{"formula": "rutile SnO2", "sg": "P42/mnm", "case": "neutral O vacancy", "xc": "r2SCAN with the RPA's correction", "RPA-corrected oxygen vacancy formation energy [eV]": 4.90}